| Crystal | Symmetry | Functional | Volumetric mass density [g/cm^3] | Energy relative to competing phases [meV/atom] | E_coh [eV/atom] | expt. |
|---|---|---|---|---|---|---|
| β-Mn2V2O7 | C2/m | DFT-r2SCAN | 3.94 | -14 | 5.67 | density 3.79 g/cm³ (thortveitite type, pycnometry) |